Calculated properties

| formula | space group | functional | net magnetization [Bohr magnetons per atom] |
|---|---|---|---|
| Gd6PdAl3 | Immm | r²SCAN | 4.83 |